crystal & space group & method & remark & result \\
\hline
Ta3Sb2 & R-3m & HSE & - & volume of the unit cell (hexagonal axes, Z = 6) 630.6 Å³ \\
LuNi2Ge2 & I4/mmm, No. 139 & GGA-PBE & - & volume of the unit cell (10 atoms) 158.7 Å³ \\
PtGaGe & F-43m, No. 216 & MACE-MPA-0 (machine-learned potential) & - & volume of the unit cell 218.0 Å³; number of atoms in the cell 12; volume per atom 18.17 Å³ \\
Bi2CdTa2O9 & I4/mmm & r²SCAN & - & volume of the unit cell (28 atoms) 370.7 Å³ \\
In3PSb2 & P3m1 & PET-MAD-S 1.6 (machine-learned potential) & - & volume of the unit cell 190.3 Å³; number of formula units Z 1 \\
AgAlSe2 & P3m1, No. 156 & r²SCAN & - & volume of the unit cell (4 atoms) 85.48 Å³ \\
TiPtAu2 & P4/mmm, No. 123 & HSE & - & volume of the unit cell 66.91 Å³; number of atoms in the cell 4; volume per atom 16.73 Å³ \\
Rb6OTe2 & P-3m1, No. 164 & GGA-PBEsol & - & volume of the unit cell (9 atoms) 325.3 Å³; volume per atom 36.14 Å³ \\
ZrIrBe & Pnma, No. 62 & r²SCAN & - & volume of the unit cell 177.8 Å³; number of formula units Z 4; volume per atom 14.82 Å³ \\
CoNiGeSi & Pm, No. 6 & GGA-PBE & - & volume of the unit cell 102.7 Å³; number of formula units Z 2 \\
Zr4PtCu & I422 & r²SCAN & - & volume of the unit cell (Z = 2) 235.7 Å³ \\
BePb3Sn2Te6 & C2/m, No. 12 & PET-OMAD-S (machine-learned potential) & - & volume of the unit cell (24 atoms) 722.0 Å³ \\
NbTa2Mo & F-43m, No. 216 & SCAN+rVV10 & - & volume of the unit cell (Z = 4) 271.0 Å³ \\
Pd3S & Cmcm & GGA-PBEsol & - & volume of the unit cell 242.5 Å³; number of formula units Z 4 \\
Cu3TaS4 & P-43m & optB88-vdW & - & volume of the unit cell 155.0 Å³; number of atoms in the cell 8 \\
YRuAl & Pnma, No. 62 & r²SCAN & - & volume of the unit cell (12 atoms) 227.0 Å³ \\
Ir4MgCd2Si & Amm2 & HSE12s & - & volume of the unit cell (Z = 4) 476.5 Å³ \\
Al4P3N & R3m & r²SCAN-L & - & volume of the unit cell (hexagonal axes) 423.9 Å³; number of formula units Z 3 \\
BiO2 & I4/m & r²SCAN & - & volume of the unit cell 476.6 Å³; number of atoms in the cell 24 \\
SnSi2 & Cm, No. 8 & GGA-PBE & - & volume of the unit cell 599.2 Å³; number of atoms in the cell 24 \\
DyS & P63/mmc, No. 194 & r²SCAN & - & volume of the unit cell 336.2 Å³; number of atoms in the cell 16 \\
Cs2KCu3As2 & R-3m & r²SCAN & - & volume of the unit cell (hexagonal axes) 708.0 Å³; number of atoms in the cell 24 \\
CdCl2 & C2/m & r²SCAN+D4 & - & volume of the unit cell 467.8 Å³; number of atoms in the cell 18 \\
TlCdF3 & Pm-3m & GGA-PBEsol & doubtful: two programs disagree under PBEsol & volume of the unit cell (5 atoms) 85.67 Å³ \\